Simulation summary

a-Si17B53C30 (at.%, ρ = 1.852 g/cm³) by r²SCAN+rVV10 (remark: a learned potential made the glass) => mean bond distance 1.784 angstrom, formation energy relative to the pure elements 0.409 eV per atom, pressure P -6.809 GPa
amorphous Si64Ca23B13 oxide by r²SCAN+rVV10 (remark: a learned potential made the glass) => mean bond distance 1.848 angstrom, formation energy relative to the pure elements -3.010 eV per atom